Computed values

With rVV10, we obtain for GeS (P4/nmm) a unit cell volume (4 atoms) of 85.92 Å³.
With OFR2, we obtain for PtAg₂Sn₄ (C2/m) a conventional cell volume of 308.1 Å³, a number of atoms in the cell of 14 and a volume per atom of 22.01 Å³.
Calculations on NaAlSiO4 (Pnma) with r²SCAN yield a unit cell volume (28 atoms) of 245.0 Å³ and a volume per atom of 8.750 Å³.
With BEEF-vdW, we obtain for Co₄Ni₂Al₅In (I4/mmm) a unit-cell volume of 300.0 Å³ and a number of formula units Z of 2.
Calculations on Fe3CoP2 (P21/m) with r²SCAN yield a unit-cell volume (Z = 2) of 131.2 Å³ and a volume per atom of 10.93 Å³.
With r2SCAN+rVV10, we obtain for Ca₄AsAt₅ (C2/m) a unit-cell volume (Z = 2) of 757.0 Å³.
With PET-OMAD-S (machine-learned potential), we obtain for SrTiO₃ (Amm2) a unit cell volume of 118.0 Å³ and a number of atoms in the cell of 10.
With PBEsol, we obtain for Ta₁₀Nb₃ (P1̄) a cell volume of 229.2 Å³ and a number of atoms in the cell of 13.
Calculations on La₂ScGa₅O₁₂ (C2) with HSE06 yield a volume of the unit cell (Z = 2) of 506.4 Å³.
With PBEsol, we obtain for PbSe₂ (Pnnm) a volume of the conventional unit cell (Z = 2) of 185.4 Å³.
Calculations on MgMnCm2O6 (P21/c) with r2SCAN+U yield a conventional cell volume (20 atoms) of 228.2 Å³.
With r²SCAN, we obtain for ThNiCu₂ (R3̄m) a unit cell volume (hexagonal axes, 36 atoms) of 571.3 Å³.
Calculations on MgHg₂SSe₂ (Cmc2₁) with BLYP yield a unit cell volume of 715.3 Å³ and a number of formula units Z of 4.
With PET-OMAD-S (machine-learned potential), we obtain for WO₃ (Cmcm) a conventional cell volume of 223.3 Å³ and a number of formula units Z of 4.
Calculations on Mg₃CdZn₂S₆ (C2) with PBEsol yield a unit-cell volume of 521.3 Å³, a number of atoms in the cell of 24 and a volume per atom of 21.72 Å³.
Calculations on NaH₄GaO₄ (P2/m) with PBE+D3 yield a cell volume of 91.63 Å³ and a number of atoms in the cell of 10.
Calculations on SrIr₂In₈ (Pbam) with r²SCAN yield a cell volume of 1002 Å³ and a number of atoms in the cell of 44.
With r2SCAN+rVV10, we obtain for Pu3I7Br (P3m1) a cell volume V of 472.9 Å³ and a number of atoms in the cell of 11.
With r²SCAN, we obtain for HgGaAlSe₃Te (P1) a unit-cell volume of 195.3 Å³ and a number of atoms in the cell of 7.
Calculations on hexagonal FeInO₃ with r²SCAN yield a cell volume of 117.4 Å³, a number of atoms in the cell of 10 and a volume per atom of 11.74 Å³.
Calculations on AlGaO3 (R3c) with PBEsol yield a cell volume (hexagonal axes, 30 atoms) of 273.4 Å³ and a volume per atom of 9.115 Å³.
With r²SCAN, we obtain for Ti₃Fe₃GaSi₂ (P6̄2m) a volume of the conventional unit cell of 122.6 Å³ and a number of formula units Z of 1.
With LDA, we obtain for WMo (Cmmm) a cell volume V of 60.76 Å³ and a number of formula units Z of 2.
Calculations on Ta8NbV5 (Pm) with PBEsol yield a unit cell volume (14 atoms) of 224.4 Å³.
With r²SCAN, we obtain for half-Heusler LiBeN a unit cell volume of 81.60 Å³ and a number of atoms in the cell of 12.
With r2SCAN+rVV10, we obtain for KSrCl3 (R3c) a unit cell volume (hexagonal axes) of 973.8 Å³ and a number of formula units Z of 6.
Calculations on delta-MoN (P6₃mc) with r²SCAN yield a cell volume (Z = 8) of 160.7 Å³ and a volume per atom of 10.04 Å³.
With PET-OMat-S (machine-learned potential), we obtain for RuMo (Pm3̄m) a volume of the unit cell of 30.10 Å³, a number of atoms in the cell of 2 and a volume per atom of 15.05 Å³.
Calculations on CaNi₂Si₂ (I4/mmm) with r²SCAN yield a unit cell volume of 151.3 Å³ and a number of formula units Z of 2.
Calculations on Nb2WMoO8 (Cmm2) with PBE yield a conventional cell volume (24 atoms) of 279.5 Å³ and a volume per atom of 11.64 Å³.
Calculations on orthorhombic MgSiO₃ perovskite with r²SCAN yield a volume of the unit cell (20 atoms) of 162.5 Å³.
Calculations on SnMoS₃Se (P3m1) with rVV10 yield a unit cell volume (Z = 1) of 132.0 Å³.